Formula & Symmetry & System & Method & Remark & Result \\
\hline
Ta$_2$W$_2$B & Cmcm & (1 9 0) facet & r2SCAN & - & surface formation energy 3.38 J/m^2 \\
thortveitite-type scandium pyrogermanate & - & H in an interstitial position ($\mathrm{H_{i}}$), in the growth that favours it most & r2SCAN with HSE06 band edges & The perfect crystal gains by a distortion that a defect or a carrier set off in another calculation, so it is probably unstable at 0 K, and these numbers are for the undistorted form & formation energy E$_f$ of the defect with charge +1 for a Fermi level at the top of the valence band -2.80 eV; formation energy E$_f$ of the defect with charge -1 for a Fermi level at the top of the valence band 5.72 eV \\
Ga7Sn & Fm-3m & - & r2SCAN & - & E$_{form}$ 0.19 eV atom⁻¹ \\
NaY3SiS7 & P63 & at 600 K & r2SCAN & - & κ$_{lat}$ 1.2 W m⁻¹ K⁻¹; isotopically pure κ$_{ph}$ 1.2 W m⁻¹ K⁻¹; phonon thermal conductivity for a grain size of 100 nm 1.0 W m⁻¹ K⁻¹; thermal diffusivity due to phonons 0.60 mm²/s; heat capacity at constant volume (C$_v$) 1.96 MJ/(m³ K); anharmonic phonon line width in % of frequency (heat-capacity-weighted average) 3.9 \\
MgRuO4 & P2/c & - & PBEsol+U & - & electronic dielectric constant 13.9; ionic dielectric constant 11.5; index of refraction (n) 3.73; birefringence 0.750; optical reflectivity at photon energies below E$_g$ 0.334; electronic polarizability α$_e$ 12.4 Å³ per formula unit \\
ScIn(PO$_4$)$_2$ & I$\bar{4}$m2 & - & r2SCAN & - & formation energy relative to the convex hull 17 meV atom⁻¹; cohesive energy 5.68 eV atom⁻¹; calculated density 4.50 g/cc \\
Ti$_5$Co$_2$GaC$_5$ & P4/mmm & - & r2SCAN & - & calculated density 5.85 g/cc; decomposition energy (negative if stable) 44 meV atom⁻¹; cohesive energy 6.42 eV atom⁻¹; DOS at the Fermi level 0.43 per eV per atom \\
Mg$_2$ZnAs$_2$ & P3m1 & - & r2SCAN+rVV10 & - & lattice thermal conductivity along the most conductive direction at 300 K (BTE, r2SCAN) 2.38 W m⁻¹ K⁻¹ \\
Ti$_3$Pt$_2$Ga$_4$ & C2/m & - & r2SCAN & - & elastic modulus c$_{44}$ 60.3 GPa; elastic modulus c$_{55}$ 99.0 GPa; elastic modulus c$_{66}$ 75.6 GPa; elastic modulus c$_{15}$ -17.2 GPa; elastic modulus c$_{25}$ -28.5 GPa; elastic modulus c$_{35}$ -10.9 GPa \\
MgTaIrZn & F-43m & (110) surface, 17.7 Å film & HISS & - & calculated energy band gap 0.00 eV \\
Ge$_2$In$_2$S$_5$ & P$\bar{3}$m1 & - & r2SCAN & doubtful: it includes the strain energy of another functional's geometry & E$_{form}$ -0.47 eV atom⁻¹ \\
K$_2$TiWN$_4$ & I$\bar{4}$ & - & PBEsol+DMFT & - & largest persistent d-electron local moment in the paramagnet 0.000 μ_B; highest instantaneous on-site magnetic moment of the d electrons 1.353 μ_B \\
InGeF$_7$ & P2$_1$ & at 300 K & r2SCAN & - & 3rd-order/2nd-order force ratio in percent for thermal displacements with classical statistics 16; % of heat-carrying phonon scattering from 4ph processes 12; percentage of lattice thermal conductivity from wave-like tunnelling 23 \\
Y2IrPd3 & R-3m & at 12 GPa & PBEsol & - & density of electronic states g(E) within roughly 0.2 eV on either side of the Fermi level 0.720 states/eV per atom \\
CaAuBi & P6$_3$/mmc & - & AM05 & - & E$_{form}$ -0.61 eV atom⁻¹ \\
BaGeSiS$_4$ & P2$_1$/m & - & r2SCAN+rVV10 and r2SCAN & - & Froehlich coupling parameter of the electron polaron 2.27; polaron binding energy for electrons 64 meV; m*$_{pol}$ (electron) 1.5 mₑ; average energy of the polar longitudinal-optic modes 27 meV \\
Ag$_2$Cr$_2$VS$_6$ & C2/m & - & r2SCAN & - & conduction-band density-of-states effective mass 2.1 mₑ; effective conduction band density of states (300 K) 7.5e+19 cm⁻³; separation between the lowest conduction band and the next one of the same spin 0.00 eV; ΔE from CBM to opposite-spin CBM 0.54 eV; m$_h$* 2.4 mₑ; hole density-of-states effective mass 3.3 mₑ \\
InWO$_4$ & P2$_1$/c & - & r2SCAN+U & - & valence-band separation E$_{v1}$ − E$_{v2}$ within the VBM spin channel 0.00 eV \\
KRa$_4$F$_{10}$ & I4/m & - & r2SCAN & - & Ra-6d N(E$_F$) per eV per Ra atom 0.019; F-2p N(E$_F$) per eV per F atom 1.54 \\
Cd$_3$BeS$_4$ & I$\bar{4}$2m & hole carriers & r2SCAN with spin–orbit coupling & - & (S²σ/τ)_max at T = 300 K 18 ×10¹⁰ W/(m K² s); (S²σ/τ)_max at T = 600 K 52 ×10¹⁰ W/(m K² s); (S²σ/τ)_max at T = 900 K 77 ×10¹⁰ W/(m K² s) \\
Nb$_3$Mn$_3$C & I4$_1$md & - & r2SCAN & - & K$_0$ 149 GPa \\
MgIn$_2$SnAs$_4$ & I$\bar{4}$2m & (1 0 1) facet, outermost layer half a layer of Mg, subsurface As, from the bulk band edges & HSE06 & - & surface ionization energy 5.16 eV \\
ScZrIrCu & F$\bar{4}$3m & - & r2SCAN & - & Fermi-level DOS including spin-orbit effects 0.72 per eV per atom; spin-orbit-corrected cohesive energy E$_{coh}$ 5.63 eV atom⁻¹ \\
TaNb$_3$N & P2/m & - & r2SCAN & - & ε′(633 nm) -1.5; imaginary part of the dielectric function at 633 nm 25 \\
RbLiZrF6 & P312 & - & MS-PBEl & - & volume 18.4 A^3/atom \\
RbAgS$_3$ & C2/c & - & r2SCAN with spin–orbit coupling & - & energy separation of the spin-split valence bands 0.00 meV; VB spin-splitting coefficient α 0.00 eV Å; spin-orbit-induced spin splitting in the conduction band 0.00 meV; spin-splitting parameter α of the conduction band 0.00 eV Å \\
alpha-alumina & R$\bar{3}$c & Ca dopant on an Al site complexed with a N dopant on an O site ($\mathrm{Ca_{Al}}$–$\mathrm{N_{O}}$) & r2SCAN & - & transition level ε(0/-) measured from the VBM 1.35 eV; transition level ε(-/2-) measured from the VBM 3.45 eV \\
Sr$_3$AgIn & - & slab cut parallel to the (001) plane, about 11 Å thick ({110} on the underlying tetragonal axes) & vdW-DF-C09 & doubtful & density of electronic states g(E) within roughly 0.2 eV on either side of the Fermi level 0.923 states/eV per atom \\
Mo$_2$RhS$_2$Se$_4$ & P3m1 & - & rVV10 & - & density of electronic states g(E) within roughly 0.2 eV on either side of the Fermi level 0.309 states/eV per atom \\
CaLa$_2$Pt$_9$ & R$\bar{3}$m & - & r2SCAN & - & absolute value of eQV_zz/h at the lanthanum nucleus 7.53 MHz \\
Zr$_5$PdZn$_4$ & P4/mmm & - & r2SCAN & - & resistivity × MFP, worst axis 54.7 ×10⁻¹⁶ Ω m²; transport spin polarization P$_t$ 6 % \\
rubidium perbromate & Pnma & - & r2SCAN & - & electric field gradient V$_{zz}$ at Rb -1.97 ×10²¹ V/m²; EFG asymmetry (Rb) 0.29; absolute value of eQV_zz/h at the rubidium nucleus 6.36 MHz; highest ν$_{NQR}$(Rb) 3.23 MHz; electric field gradient V$_{zz}$ at Br 0.50 ×10²¹ V/m²; EFG asymmetry (Br) 0.58 \\